[r2SCAN+U] Bi2NiRuO8 (space group Cmmm): absolute value of eQV_zz/h at the nickel nucleus = 23.3 MHz, highest ν_NQR(Ni) = 11.7 MHz, zz component of the Ru electric-field-gradient tensor in its principal axis system = 9.84 ×10²¹ V/m², η of the EFG at Ru = 0.68, absolute value of eQV_zz/h at the ruthenium nucleus = 109 MHz, highest ν_NQR(Ru) = 30.5 MHz
[DFT (r2SCAN)] K2NbOF5 (space group I4): absolute value of eQV_zz/h at the niobium nucleus = 74.1 MHz, highest ν_NQR(Nb) = 12.4 MHz, zz component of the O electric-field-gradient tensor in its principal axis system = -5.40 ×10²¹ V/m², η of the EFG at O = 0.00, absolute value of eQV_zz/h at the oxygen nucleus = 3.34 MHz, highest ν_NQR(O) = 1.00 MHz
[r2SCAN+U] CuMg30CrO32 (space group P4/mmm): absolute value of eQV_zz/h at the chromium nucleus = 20.4 MHz, highest ν_NQR(Cr) = 10.2 MHz
[DFT (r2SCAN)] Ba2CrTaS6 (space group Fm-3m): absolute value of eQV_zz/h at the chromium nucleus = 0.597 MHz, highest ν_NQR(Cr) = 0.299 MHz, zz component of the Ta electric-field-gradient tensor in its principal axis system = 0.068 ×10²¹ V/m², η of the EFG at Ta = 0.00, absolute value of eQV_zz/h at the tantalum nucleus = 5.18 MHz, highest ν_NQR(Ta) = 1.11 MHz
[DFT (r2SCAN)] rutile TaO2: absolute value of eQV_zz/h at the oxygen nucleus = 1.16 MHz, highest ν_NQR(O) = 0.311 MHz
[DFT (r2SCAN)] CaNi3Ge2 (space group P63/mmc): absolute value of eQV_zz/h at the germanium nucleus = 16.0 MHz, highest ν_NQR(Ge) = 2.67 MHz
[DFT (r2SCAN)] Pd2InBi (space group P4/mmm): absolute value of eQV_zz/h at the indium nucleus = 110 MHz, highest ν_NQR(In) = 18.3 MHz, zz component of the Bi electric-field-gradient tensor in its principal axis system = 1.17 ×10²¹ V/m², η of the EFG at Bi = 0.00, absolute value of eQV_zz/h at the bismuth nucleus = 11.9 MHz, highest ν_NQR(Bi) = 1.99 MHz
[r2SCAN+rVV10] C8H14Br2N2O2 (space group P2_1/c): absolute value of eQV_zz/h at the nitrogen nucleus = 3.10 MHz, highest ν_NQR(N) = 2.66 MHz, zz component of the Br electric-field-gradient tensor in its principal axis system = 75.6 ×10²¹ V/m², η of the EFG at Br = 0.03, absolute value of eQV_zz/h at the bromine nucleus = 564 MHz, highest ν_NQR(Br) = 282 MHz
[DFT (r2SCAN)] MnNi4Ga (space group C2/m): absolute value of eQV_zz/h at the gallium nucleus = 1.13 MHz, highest ν_NQR(Ga) = 0.568 MHz
[r2SCAN+rVV10] C14H15NO (space group P-1): absolute value of eQV_zz/h at the nitrogen nucleus = 5.89 MHz, highest ν_NQR(N) = 4.57 MHz
[DFT (r2SCAN)] LaPtGa (space group P-6m2): absolute value of eQV_zz/h at the gallium nucleus = 48.5 MHz, highest ν_NQR(Ga) = 24.2 MHz
[DFT (r2SCAN)] ScMgSi (space group I4/mmm): absolute value of eQV_zz/h at the magnesium nucleus = 1.96 MHz, highest ν_NQR(Mg) = 0.563 MHz, zz component of the Si electric-field-gradient tensor in its principal axis system = 0.87 ×10²¹ V/m², η of the EFG at Si = 0.00
[DFT (r2SCAN)] TaPdPt6 (space group P4/mmm): absolute value of eQV_zz/h at the palladium nucleus = 25.5 MHz, highest ν_NQR(Pd) = 7.66 MHz
[DFT (r2SCAN)] MgHf2Co2Ir2Al (space group P-4m2): absolute value of eQV_zz/h at the cobalt nucleus = 3.91 MHz, highest ν_NQR(Co) = 0.827 MHz, zz component of the Al electric-field-gradient tensor in its principal axis system = 0.06 ×10²¹ V/m², η of the EFG at Al = 0.65, absolute value of eQV_zz/h at the aluminum nucleus = 0.208 MHz, highest ν_NQR(Al) = 0.058 MHz
[DFT (r2SCAN)] ZnMnTiS4 (space group Imma): absolute value of eQV_zz/h at the manganese nucleus = 15.2 MHz, highest ν_NQR(Mn) = 4.57 MHz, zz component of the Ti electric-field-gradient tensor in its principal axis system = 1.36 ×10²¹ V/m², η of the EFG at Ti = 0.42, absolute value of eQV_zz/h at the titanium nucleus = 8.12 MHz, highest ν_NQR(Ti) = 1.71 MHz
[r2SCAN+rVV10] SrLaAsO (space group Pmc2_1): absolute value of eQV_zz/h at the lanthanum nucleus = 125 MHz, highest ν_NQR(La) = 26.7 MHz, zz component of the As electric-field-gradient tensor in its principal axis system = 4.32 ×10²¹ V/m², η of the EFG at As = 0.72, absolute value of eQV_zz/h at the arsenic nucleus = 32.5 MHz, highest ν_NQR(As) = 17.6 MHz